DFT results

Al2Ga2PAs3 in P3m1, #156 by DFT (PBEsol) -> cell volume 176.9 Å³, number of formula units Z 1, volume per atom 22.11 Å³
Pd2Ni3Co3 in Pmmm, #47 by EAM (force field) -> conventional cell volume (Z = 1) 97.14 Å³
In2RuMg in Cmcm, #63 by DFT (r2SCAN) -> cell volume V (16 atoms) 313.8 Å³
AmFeI6 in C2/m, #12 by r²SCAN+U+rVV10 -> volume of the unit cell (16 atoms) 622.6 Å³